Simulation summary

Q: What does r²SCAN give for Ca(O2)2 [P4/mmm]?
A: The unit cell volume (Z = 1) is 66.45 Å³.